First-principles data

Crystal; Symmetry; Functional; Result
ZnO; P63/mmc; PET-MAD-S 1.6+D3(BJ) (machine-learned potential); "unit cell volume (4 atoms) 53.29 Å³; volume per atom 13.32 Å³"
Ca₄BiAs; I4mm, tetragonal; r²SCAN; unit cell volume (12 atoms) 363.9 Å³
Y₃IrIn; Fmmm, orthorhombic; r²SCAN; "unit cell volume (Z = 8) 1028 Å³; volume per atom 25.71 Å³"
Pb3BeS2Se2; R3m; GGA-PBEsol; "unit cell volume (hexagonal axes) 569.5 Å³; number of formula units Z 3"
Zr₃AlSe; Cmcm, orthorhombic; PET-OMAD-S (machine-learned potential); "unit cell volume 418.1 Å³; number of atoms in the cell 20"
Bi₄Se₃S₃; P2/m, monoclinic; SevenNet-l3i5+D3(BJ) (machine-learned potential); "unit cell volume 268.0 Å³; number of formula units Z 1"
Ca₈Zn₄Ge₅Si₃O₂₈; P1, triclinic; r²SCAN; "unit cell volume 615.8 Å³; number of formula units Z 1"
LiCaAlN2; P21/c; r²SCAN; "unit cell volume 227.6 Å³; number of formula units Z 4"
Cu₂MgInS₄; I-42m, tetragonal; r²SCAN; "unit cell volume (Z = 2) 329.9 Å³; volume per atom 20.62 Å³"
Ca2SnO4; Pbam; PET-OMat-S (machine-learned potential); unit cell volume (14 atoms) 188.8 Å³
hcp Li; -; PW91; "unit cell volume 40.54 Å³; number of atoms in the cell 2"
Tl₄Zr₃Te₈; P4₁32, cubic; r2SCAN+rVV10; unit cell volume (Z = 4) 2042 Å³
β-NaFeO2-type LiGaS₂; -; MACE-MPA-0 (machine-learned potential); "unit cell volume 331.0 Å³; number of atoms in the cell 16; volume per atom 20.69 Å³"
Ag₅Cu₃; P4/mmm, tetragonal; PET-OMat-S (machine-learned potential); "unit cell volume 124.5 Å³; number of formula units Z 1; volume per atom 15.56 Å³"
Pd₂Ni₃In₃; P-62m, hexagonal; GGA-PBEsol; "unit cell volume 126.4 Å³; number of atoms in the cell 8; volume per atom 15.80 Å³"
Mg₂HgO₃; P4₂/mmc, tetragonal; GGA-PBEsol; "unit cell volume (12 atoms) 203.1 Å³; volume per atom 16.93 Å³"